MgCd3Te4 in P-43m by r²SCAN+rVV10 -> molar heat capacity at constant volume at 50 K 98.4 J/(mol K), molar heat capacity at constant volume at 100 K 154.4 J/(mol K), molar heat capacity at constant volume at 200 K 185.6 J/(mol K), molar heat capacity at constant volume at 298 K 192.8 J/(mol K), molar heat capacity at constant volume at 600 K 197.6 J/(mol K), molar heat capacity at constant volume at 1000 K 199.2 J/(mol K)
L12 ScIr3 by r²SCAN -> molar heat capacity at constant volume at 50 K 34.4 J/(mol K), molar heat capacity at constant volume at 100 K 68.8 J/(mol K), molar heat capacity at constant volume at 200 K 89.6 J/(mol K), molar heat capacity at constant volume at 298 K 94.8 J/(mol K), molar heat capacity at constant volume at 600 K 98.4 J/(mol K), molar heat capacity at constant volume at 1000 K 99.2 J/(mol K)
Nd2RhSi3 in P6/mmm, hexagonal by r²SCAN -> molar heat capacity at constant volume at 50 K 39.6 J/(mol K), molar heat capacity at constant volume at 100 K 84.0 J/(mol K), molar heat capacity at constant volume at 200 K 122.4 J/(mol K), molar heat capacity at constant volume at 298 K 135.6 J/(mol K), molar heat capacity at constant volume at 600 K 145.8 J/(mol K), molar heat capacity at constant volume at 1000 K 148.2 J/(mol K)
Be2GeSiN4 in I-4, tetragonal by r²SCAN -> molar heat capacity at constant volume at 50 K 3.2 J/(mol K), molar heat capacity at constant volume at 100 K 19.2 J/(mol K), molar heat capacity at constant volume at 200 K 64.8 J/(mol K), molar heat capacity at constant volume at 298 K 108.0 J/(mol K), molar heat capacity at constant volume at 600 K 167.2 J/(mol K), molar heat capacity at constant volume at 1000 K 186.4 J/(mol K)
GaMoO3 in C2/c, monoclinic by r²SCAN+U -> molar heat capacity at constant volume at 50 K 13.0 J/(mol K), molar heat capacity at constant volume at 100 K 37.5 J/(mol K), molar heat capacity at constant volume at 200 K 73.5 J/(mol K), molar heat capacity at constant volume at 298 K 93.5 J/(mol K), molar heat capacity at constant volume at 600 K 114.5 J/(mol K), molar heat capacity at constant volume at 1000 K 121.0 J/(mol K)
Ca10(O2)(PO4)6 in P-3 by r²SCAN -> molar heat capacity at constant volume at 50 K 105 J/(mol K), molar heat capacity at constant volume at 100 K 319 J/(mol K), molar heat capacity at constant volume at 200 K 584 J/(mol K), molar heat capacity at constant volume at 298 K 727 J/(mol K), molar heat capacity at constant volume at 600 K 924 J/(mol K), molar heat capacity at constant volume at 1000 K 995 J/(mol K)
Ni2ScSbO6 in R3 by r²SCAN+U -> molar heat capacity at constant volume at 50 K 16 J/(mol K), molar heat capacity at constant volume at 100 K 64 J/(mol K), molar heat capacity at constant volume at 200 K 145 J/(mol K), molar heat capacity at constant volume at 298 K 188 J/(mol K), molar heat capacity at constant volume at 600 K 231 J/(mol K), molar heat capacity at constant volume at 1000 K 242 J/(mol K)
PtTiO4 in I4_1md, tetragonal by r²SCAN -> molar heat capacity at constant volume at 50 K 12.0 J/(mol K), molar heat capacity at constant volume at 100 K 39.0 J/(mol K), molar heat capacity at constant volume at 200 K 82.2 J/(mol K), molar heat capacity at constant volume at 298 K 108.6 J/(mol K), molar heat capacity at constant volume at 600 K 136.8 J/(mol K), molar heat capacity at constant volume at 1000 K 144.6 J/(mol K)
Pb8Zn(BO3)6 in R-3, rhombohedral by r²SCAN -> molar heat capacity at constant volume at 50 K 191 J/(mol K), molar heat capacity at constant volume at 100 K 340 J/(mol K), molar heat capacity at constant volume at 200 K 492 J/(mol K), molar heat capacity at constant volume at 298 K 584 J/(mol K), molar heat capacity at constant volume at 600 K 723 J/(mol K), molar heat capacity at constant volume at 1000 K 782 J/(mol K)
Ba2AuN2 in C2/c, monoclinic by r²SCAN -> molar heat capacity at constant volume at 50 K 54.5 J/(mol K), molar heat capacity at constant volume at 100 K 79.5 J/(mol K), molar heat capacity at constant volume at 200 K 101.5 J/(mol K), molar heat capacity at constant volume at 298 K 109.5 J/(mol K), molar heat capacity at constant volume at 600 K 118.5 J/(mol K), molar heat capacity at constant volume at 1000 K 122.0 J/(mol K)
BaInGeF in P4/nmm, tetragonal by r²SCAN+rVV10 -> molar heat capacity at constant volume at 50 K 39.2 J/(mol K), molar heat capacity at constant volume at 100 K 71.6 J/(mol K), molar heat capacity at constant volume at 200 K 90.8 J/(mol K), molar heat capacity at constant volume at 298 K 95.6 J/(mol K), molar heat capacity at constant volume at 600 K 98.8 J/(mol K), molar heat capacity at constant volume at 1000 K 99.2 J/(mol K)
SnV3O8 in P1, triclinic by r²SCAN+U -> molar heat capacity at constant volume at 50 K 16 J/(mol K), molar heat capacity at constant volume at 100 K 66 J/(mol K), molar heat capacity at constant volume at 200 K 163 J/(mol K), molar heat capacity at constant volume at 298 K 218 J/(mol K), molar heat capacity at constant volume at 600 K 274 J/(mol K), molar heat capacity at constant volume at 1000 K 289 J/(mol K)
BaGaAsO in P6_3mc, hexagonal by r²SCAN -> molar heat capacity at constant volume at 50 K 30.0 J/(mol K), molar heat capacity at constant volume at 100 K 58.4 J/(mol K), molar heat capacity at constant volume at 200 K 82.0 J/(mol K), molar heat capacity at constant volume at 298 K 90.0 J/(mol K), molar heat capacity at constant volume at 600 K 97.2 J/(mol K), molar heat capacity at constant volume at 1000 K 98.8 J/(mol K)
CuZn2(AsO4)2 in P-1, triclinic by r²SCAN -> molar heat capacity at constant volume at 50 K 42 J/(mol K), molar heat capacity at constant volume at 100 K 108 J/(mol K), molar heat capacity at constant volume at 200 K 192 J/(mol K), molar heat capacity at constant volume at 298 K 239 J/(mol K), molar heat capacity at constant volume at 600 K 295 J/(mol K), molar heat capacity at constant volume at 1000 K 313 J/(mol K)
Cu6TaNbTe8 in P-4m2 by r²SCAN+rVV10 -> molar heat capacity at constant volume at 50 K 157 J/(mol K), molar heat capacity at constant volume at 100 K 288 J/(mol K), molar heat capacity at constant volume at 200 K 365 J/(mol K), molar heat capacity at constant volume at 298 K 382 J/(mol K), molar heat capacity at constant volume at 600 K 395 J/(mol K), molar heat capacity at constant volume at 1000 K 397 J/(mol K)
Ca6ZrS8 in Fm-3m, cubic by r²SCAN -> molar heat capacity at constant volume at 50 K 61 J/(mol K), molar heat capacity at constant volume at 100 K 195 J/(mol K), molar heat capacity at constant volume at 200 K 310 J/(mol K), molar heat capacity at constant volume at 298 K 344 J/(mol K), molar heat capacity at constant volume at 600 K 366 J/(mol K), molar heat capacity at constant volume at 1000 K 370 J/(mol K)
Fe2(SeO4)3 in R-3 by r²SCAN+U -> molar heat capacity at constant volume at 50 K 56 J/(mol K), molar heat capacity at constant volume at 100 K 139 J/(mol K), molar heat capacity at constant volume at 200 K 246 J/(mol K), molar heat capacity at constant volume at 298 K 306 J/(mol K), molar heat capacity at constant volume at 600 K 382 J/(mol K), molar heat capacity at constant volume at 1000 K 408 J/(mol K)
NbGe in P2_13, cubic by r²SCAN -> molar heat capacity at constant volume at 50 K 11.6 J/(mol K), molar heat capacity at constant volume at 100 K 30.0 J/(mol K), molar heat capacity at constant volume at 200 K 43.2 J/(mol K), molar heat capacity at constant volume at 298 K 46.6 J/(mol K), molar heat capacity at constant volume at 600 K 49.0 J/(mol K), molar heat capacity at constant volume at 1000 K 49.6 J/(mol K)
LiZnSb in F-43m, cubic by r²SCAN -> molar heat capacity at constant volume at 50 K 24.3 J/(mol K), molar heat capacity at constant volume at 100 K 46.5 J/(mol K), molar heat capacity at constant volume at 200 K 64.2 J/(mol K), molar heat capacity at constant volume at 298 K 69.6 J/(mol K), molar heat capacity at constant volume at 600 K 73.5 J/(mol K), molar heat capacity at constant volume at 1000 K 74.4 J/(mol K)
MnSc2CrO6 in P2_1/c, monoclinic by r²SCAN+U -> molar heat capacity at constant volume at 50 K 14 J/(mol K), molar heat capacity at constant volume at 100 K 58 J/(mol K), molar heat capacity at constant volume at 200 K 141 J/(mol K), molar heat capacity at constant volume at 298 K 186 J/(mol K), molar heat capacity at constant volume at 600 K 230 J/(mol K), molar heat capacity at constant volume at 1000 K 242 J/(mol K)
BaVO2(PO4) in P2_1/c, monoclinic by r²SCAN -> molar heat capacity at constant volume at 50 K 30.6 J/(mol K), molar heat capacity at constant volume at 100 K 69.3 J/(mol K), molar heat capacity at constant volume at 200 K 122.4 J/(mol K), molar heat capacity at constant volume at 298 K 154.8 J/(mol K), molar heat capacity at constant volume at 600 K 198.0 J/(mol K), molar heat capacity at constant volume at 1000 K 214.2 J/(mol K)
Mg(IO3)2 in P21 by r²SCAN -> molar heat capacity at constant volume at 50 K 36.0 J/(mol K), molar heat capacity at constant volume at 100 K 82.8 J/(mol K), molar heat capacity at constant volume at 200 K 140.4 J/(mol K), molar heat capacity at constant volume at 298 K 171.0 J/(mol K), molar heat capacity at constant volume at 600 K 206.1 J/(mol K), molar heat capacity at constant volume at 1000 K 217.8 J/(mol K) [experiment: Mg(IO3)2 (phase not stated): heat capacity 51.18 cal/(mol K) (298 to 817 K, anhydrous; constant over 298-817 K, calorimetry)]
ordered MgSe0.5S0.5 in I-42d, tetragonal by r²SCAN -> molar heat capacity at constant volume at 50 K 10.8 J/(mol K), molar heat capacity at constant volume at 100 K 24.6 J/(mol K), molar heat capacity at constant volume at 200 K 39.6 J/(mol K), molar heat capacity at constant volume at 298 K 44.8 J/(mol K), molar heat capacity at constant volume at 600 K 48.6 J/(mol K), molar heat capacity at constant volume at 1000 K 49.4 J/(mol K)
SiPN3 in Cc, monoclinic by r²SCAN -> molar heat capacity at constant volume at 50 K 2.5 J/(mol K), molar heat capacity at constant volume at 100 K 15.0 J/(mol K), molar heat capacity at constant volume at 200 K 44.0 J/(mol K), molar heat capacity at constant volume at 298 K 66.0 J/(mol K), molar heat capacity at constant volume at 600 K 101.0 J/(mol K), molar heat capacity at constant volume at 1000 K 114.5 J/(mol K)